Calculated properties

| formula | theory | remark | Schottky barrier to the conduction band [eV] | Schottky barrier to the valence band [eV] |
|---|---|---|---|---|
| pyrite-type PdSb2(110) on top of tetragonal AgInS2(101) | r2SCAN+rVV10 with HSE06 band edges | this method failed a lab check: a barrier's change between two metals on one substrate | 0.36 | 1.10 |